r2SCAN+DMFT at 600 K with a fixed double counting gives VMn3Al2 (No. 164) (double counting: fixed, bands: r2scan, kelvin: 600) a magnetic ions' share of the states at the poorer edge of the gap by DMFT, taken as 0 if there is no gap or a wide band sets it of 0.00 %.
r2SCAN+DMFT at 600 K with a fixed double counting predicts that NbMo5 (Cmmm) has a magnetic ions' share of the states at the poorer edge of the gap by DMFT, taken as 0 if there is no gap or a wide band sets it of 0.00 %.